Calculated properties

According to r²SCAN+U, EuCuW2O8 in P-1 has a magnetisation μ_0M of 0.44 T and a spin polarization at E_F of 100 %. At the PBEsol+D3(BJ) level, Cd2Al2Se5 in No. 164 (lattice fixed to that of Mg2Al2Se5) shows a calculated VBM–CBM gap of 0.46 eV. At the r²SCAN+rVV10 level, AsP3 in No. 8 shows a density-of-states mass m_d* for holes of 0.37 mₑ, an effective valence band density of states (300 K) of 5.7e+18 per cm³ and an energy spacing of the two uppermost valence bands of 1.55 eV. At the r2SCAN level, Ho2Ni2Al in No. 71 shows an elastic shear modulus of 39.9 GPa, a Young's modulus of 106 GPa, a lateral contraction ratio ν of 0.32, a crystal density of 8.66 g/cm3, a bulk modulus B of 99.9 GPa and a universal elastic anisotropy index of 0.60. According to r²SCAN+rVV10, the 121Sb Mössbauer resonance in Ga4SnSb2Se in No. 121 has a Sb Mössbauer isomer shift with respect to InSb of 0.69 mm/s, a signed quadrupole coupling constant (QCC) of Sb of -0.99 mm/s, an electric field gradient V_zz at Sb of 2.27 ×10²¹ V/m² and an antimony electric field gradient (EFG) asymmetry parameter of 0.00. At the r²SCAN+rVV10 with HSE06 band edges level, a substitutional indium impurity at the cadmium site in Mg2CdSe3 in No. 9 (remark: further charges may be stable) shows an unpaired electron count at charge +1 of 0.00 and an unpaired electron count at charge 0 of 1. According to HSE06, SrPt2In2 in No. 12 has a density of states within about 0.2 eV of the Fermi energy of 0.323 states/eV per atom. At the r2SCAN level, GdAg2 in No. 139 shows a reflectance at 450 nm of 51 %, a reflectance at 550 nm of 53 %, a reflectance at 633 nm of 53 % and a reflectance at 650 nm of 53 %. At the r²SCAN+rVV10 with HSE06 band edges level, interstitial H in CuMgInTe3 in Cm (in the growth that favours it most) shows a formation energy with the Fermi level at midgap of 1.67 eV. At the r2SCAN level, Pd5ZnSe in No. 123 shows an ε″ (interband, 0.5 eV) of 25, an ε″ (interband, 0.75 eV) of 36, an ε″ (interband, 1 eV) of 72, an ε″ (interband, 1.25 eV) of 57, an ε″ (interband, 1.5 eV) of 46 and an ε″ (interband, 2 eV) of 22. At the r²SCAN+rVV10 level, a film of Tm2O3(110) on CaF2(110) shows a W_sep of 2.07 J m⁻², a minimum distance across the interface d_min of 2.22 Å and an interface dipole (ID) of 0.654 eV. At the PBEsol level, 21H-carborundum in No. 156 ((0001)-plane biaxial strain: +2%, cell clamped out of plane) shows a hole effective mass (harmonic mean over directions) of 0.566 mₑ, an elastic strain energy of 14.98 meV/atom and an average in-plane stress (tensile positive) of 11.12 GPa. In experiments on unstrained SiC (α, hexagonal, P63mc), the hole mass is 1 m_e. According to r²SCAN+rVV10, BaCeS3 in No. 62 has an electric field gradient V_zz at Ba of -4.45 ×10²¹ V/m², a barium electric field gradient (EFG) asymmetry parameter of 0.06, a Ba quadrupolar coupling magnitude of 25.4 MHz, a highest pure quadrupole resonance frequency of barium of 12.7 MHz, an electric field gradient V_zz at Ce of 1.74 ×10²¹ V/m² and a cerium electric field gradient (EFG) asymmetry parameter of 0.82. At the LDA level, ScPb in Cmcm (remark: without LO-TO splitting) shows a maximum zone-center phonon frequency (no LO-TO splitting) of 215 1/cm. At the r2SCAN level, HP-KB3O5 in C2/c shows a highest phonon frequency ω_max of 1470 1/cm, a zone-center wavenumber ν_LO of the highest longitudinal mode of 1464 1/cm, a ⟨ω_ph⟩ of 634 1/cm, a Debye temperature from the first moment of the phonon density of states of 1216 K, a largest phonon band gap of 74 1/cm and a zero-point vibrational energy of 117.9 meV/atom. At the HSE06 level, Mg3BN3 in P63/mmc (+1.5% biaxial strain in the (0001) plane) (remark: without LO-TO splitting) shows a maximum zone-center phonon frequency (no LO-TO splitting) of 1862 1/cm.